DFT results

In2Rh2Mg (Imma, no. 74) | r²SCAN (remark: metallic, and in good metals electrons carry most of the heat) | ratio of bulk modulus to shear modulus: 1.81 | vl: 4.64 km/s | shear sound velocity: 2.62 km/s | mean sound velocity vm: 2.91 km/s | Debye temperature θD: 326 K | theoretical minimum κL: 0.78 W m⁻¹ K⁻¹
FeB-type HfSi, wavelength: 633, thickness: 10 | r²SCAN | yellowness (b*): 6 | CIE 1976 a,b chroma: 6 | solar absorptance of a flat surface: 45 % | visible light transmission (VLT) at 10 nm film thickness: 26 % | spectral width of the hyperbolic region: 0.00 eV | absolute reflectance anisotropy between polarizations at 633 nm: 0 points
amorphous Ge30Te54Se16 | r²SCAN+rVV10 (remark: a learned potential made the glass) | density: 5.142 g/cm³ | E-modulus: 19.078 GPa | mean coordination: 2.617 | average bond length: 2.597 Å | energy of formation: -0.003 eV per atom
Ga2CuPd2Sc (P-3m1, no. 164) | PET-OMat-S (machine-learned potential) | softest optical mode frequency at q = 0 (negative if unstable): 54.08 cm-1
Bi6VO8(PO4)2 (C2) | r²SCAN+U | energy above the convex hull: 0.0 meV/atom | density: 7.95 g/cm³ | SOC-corrected formation energy: -1.817 eV per atom
SnPb3Te4 (R-3m, no. 166) | GGA-PBEsol | elastic stiffness coefficient c33: 66.31 GPa | elastic stiffness coefficient c44: 46.81 GPa | Poisson's ratio from the Hill-averaged bulk and shear moduli: 0.242 | longitudinal wave velocity of the polycrystalline aggregate: 3.241 km/s | transverse acoustic velocity vT in polycrystalline form: 1.892 km/s | Debye temperature from elastic wave velocities: 195.1 K
Fe2EuBaO5 (P4/mmm, no. 123) | r²SCAN+U | Vzz(Ba): 4.65 ×10²¹ V/m² | barium electric field gradient (EFG) asymmetry parameter: 0.13 | absolute value of the nuclear quadrupole coupling constant of barium: 26.5 MHz | highest nuclear quadrupole resonance frequency of barium: 13.3 MHz | Vzz(Fe): 2.07 ×10²¹ V/m² | iron electric field gradient (EFG) asymmetry parameter: 0.34
Li2Cs2SeS (P-1, no. 2) | AM05 (remark: doubtful: it includes the strain energy of another functional's geometry) | E_f: -1.0 eV per atom